DFT results

Task: estimate the HSE06 result for I8 Ni8 O48 Pb7 Si1 (P1).
Answer: volume of the conventional unit cell 995.0 Å³, number of formula units Z 1 and volume per atom 13.82 Å³